First-principles data

Formula & Symmetry & System & Theory & Result \\
\hline
La$_{5}$Zn$_{2}$Bi & I4/mcm & - & DFT-r2SCAN & energy above hull 20 meV/atom; cohesive energy 3.61 eV/atom; states at Fermi level 0.75 per eV per atom; unenhanced Sommerfeld coefficient 14.24 mJ/(mol K²); density 6.82 g/cm³; formation energy with spin-orbit coupling -0.489 eV/atom \\
ZrPd$_{7}$Sb$_{2}$ & I4/mmm & - & DFT-r2SCAN & energy above hull 32 meV/atom; cohesive energy 4.52 eV/atom; states at Fermi level 0.32 per eV per atom; unenhanced Sommerfeld coefficient 7.5 mJ/(mol K²); density 9.97 g/cm³; formation energy with spin-orbit coupling -0.568 eV/atom \\
Ca2CrReO6 & P21/c & - & r2SCAN+U & energy above hull 1 meV/atom; states at Fermi level 0.13 per eV per atom; unenhanced Sommerfeld coefficient 3.1 mJ/(mol K²); density 6.13 g/cm³; formation energy with spin-orbit coupling -2.642 eV/atom \\
BaMg$_{2}$Al$_{2}$ & I4/mmm & - & DFT-r2SCAN & energy above hull 26 meV/atom; cohesive energy 2.69 eV/atom; states at Fermi level 0.46 per eV per atom; unenhanced Sommerfeld coefficient 5.45 mJ/(mol K²); density 2.89 g/cm³ \\
ZrCo$_{3}$Al$_{2}$ & P4/mmm & - & PBEsol+DMFT & electronic heat capacity coefficient γ 11.334 mJ/(mol K²) \\
SmPO$_{4}$ & P2$_{1}$/c & - & DFT-r2SCAN & vibrational entropy (50 K) 6.6 J/(mol K); vibrational entropy (100 K) 26.4 J/(mol K); vibrational entropy (200 K) 68.4 J/(mol K); vibrational entropy (298 K) 104.4 J/(mol K); vibrational entropy (600 K) 185.4 J/(mol K); vibrational entropy (1000 K) 255.0 J/(mol K) \\
Ni$_{4}$AuGa & C2/m & - & DFT-r2SCAN & energy above hull 105 meV/atom; cohesive energy 4.23 eV/atom; states at Fermi level 0.96 per eV per atom; unenhanced Sommerfeld coefficient 13.62 mJ/(mol K²); density 11.46 g/cm³; formation energy with spin-orbit coupling -0.093 eV/atom \\
BaNi$_{2}$Sn$_{2}$ & C2/m & - & DFT-r2SCAN & energy above hull 37 meV/atom; cohesive energy 3.98 eV/atom; states at Fermi level 0.45 per eV per atom; unenhanced Sommerfeld coefficient 5.25 mJ/(mol K²); density 6.99 g/cm³; formation energy with spin-orbit coupling -0.410 eV/atom \\
CrTiTaO$_{6}$ & P4$_{2}$nm & - & r2SCAN+U & isochoric heat capacity (50 K) 18.0 J/(mol K); isochoric heat capacity (100 K) 54.9 J/(mol K); isochoric heat capacity (200 K) 125.1 J/(mol K); isochoric heat capacity (298 K) 164.7 J/(mol K); isochoric heat capacity (600 K) 206.1 J/(mol K); isochoric heat capacity (1000 K) 217.8 J/(mol K) \\
MoRuGe(11$\bar{2}$0) & P$\bar{6}$m2 & 8.4-Å-thick slab & PBEsol+DMFT & electronic heat capacity coefficient γ 9.069 mJ/(mol K²) \\
RhPt & Pm-3m & - & PBEsol+DMFT & electronic heat capacity coefficient γ 8.714 mJ/(mol K²) \\
ZnMnTeSe & R3m & - & r2SCAN+rVV10 & isochoric heat capacity (50 K) 38.4 J/(mol K); isochoric heat capacity (100 K) 70.4 J/(mol K); isochoric heat capacity (200 K) 90.4 J/(mol K); isochoric heat capacity (298 K) 95.2 J/(mol K); isochoric heat capacity (600 K) 98.8 J/(mol K); isochoric heat capacity (1000 K) 99.2 J/(mol K) \\
Hf$_{4}$V$_{2}$In$_{5}$ & P2/m & - & DFT-r2SCAN & energy above hull 42 meV/atom; cohesive energy 4.42 eV/atom; states at Fermi level 0.42 per eV per atom; unenhanced Sommerfeld coefficient 10.9 mJ/(mol K²); density 9.91 g/cm³; formation energy with spin-orbit coupling -0.171 eV/atom \\
SrTi$_{2}$O$_{5}$ & C2 & - & DFT-r2SCAN & vibrational entropy (50 K) 12.8 J/(mol K); vibrational entropy (100 K) 41.6 J/(mol K); vibrational entropy (200 K) 104.8 J/(mol K); vibrational entropy (298 K) 160.0 J/(mol K); vibrational entropy (600 K) 279.2 J/(mol K); vibrational entropy (1000 K) 376.0 J/(mol K) \\
Sr$_{7}$CaRh$_{2}$O$_{12}$ & R32 & - & DFT-r2SCAN & vibrational entropy (50 K) 33 J/(mol K); vibrational entropy (100 K) 132 J/(mol K); vibrational entropy (200 K) 343 J/(mol K); vibrational entropy (298 K) 515 J/(mol K); vibrational entropy (600 K) 862 J/(mol K); vibrational entropy (1000 K) 1135 J/(mol K) \\
SrCaRh2Ge2 & P4mm & - & DFT-r2SCAN & energy above hull 26 meV/atom; cohesive energy 4.53 eV/atom; states at Fermi level 0.62 per eV per atom; unenhanced Sommerfeld coefficient 8.76 mJ/(mol K²); density 6.07 g/cm³ \\
Sr3ZrTiRuO9 & Amm2 & - & PBEsol+DMFT & electronic heat capacity coefficient γ 67.76 mJ/(mol K²) \\
HfTi$_{2}$O & Cmmm & - & r2SCAN, harmonic, at constant volume & harmonic heat capacity at 298 K by r2SCAN 85.2 J/(mol K) \\
Hf$_{4}$CN$_{3}$ & Pm$\bar{3}$m & - & DFT-r2SCAN & isochoric heat capacity (50 K) 32.0 J/(mol K); isochoric heat capacity (100 K) 75.2 J/(mol K); isochoric heat capacity (200 K) 126.4 J/(mol K); isochoric heat capacity (298 K) 156.8 J/(mol K); isochoric heat capacity (600 K) 186.4 J/(mol K); isochoric heat capacity (1000 K) 194.4 J/(mol K) \\
Ir$_{4}$Co$_{3}$Ni$_{3}$ & P4/mmm & periodic 1/1 multilayer & PBEsol+DMFT & electronic heat capacity coefficient γ 64.54 mJ/(mol K²) \\
YSc$_{2}$In$_{2}$N$_{5}$ & C2/m & - & DFT-r2SCAN & lowest optical phonon at the zone centre (negative if imaginary) 117.2 cm⁻¹; mean linear thermal expansion coefficient at 300 K 9.000 10⁻⁶/K; mean Grüneisen parameter at 300 K 1.907; heat capacity at constant pressure at 300 K 204.4 J/(mol K); entropy at 298.15 K 204.4 J/(mol K) \\
La2MnInSe5 & Cmc21 & - & r2SCAN+rVV10 & energy above hull 75 meV/atom; cohesive energy 4.71 eV/atom; states at Fermi level 0.04 per eV per atom; unenhanced Sommerfeld coefficient 0.81 mJ/(mol K²); density 6.19 g/cm³ \\
CoPd & - & (0001) surface slab, parent-cubic {111} orientation, thickness of about 8 Å, with replacement of the outermost palladium by silver & PBEsol+DMFT & electronic heat capacity coefficient γ 24.14 mJ/(mol K²) \\
Ru$_{5}$Si$_{3}$ & Cm & - & DFT-r2SCAN & energy above hull 79 meV/atom; cohesive energy 6.10 eV/atom; states at Fermi level 0.57 per eV per atom; unenhanced Sommerfeld coefficient 10.72 mJ/(mol K²); density 9.30 g/cm³ \\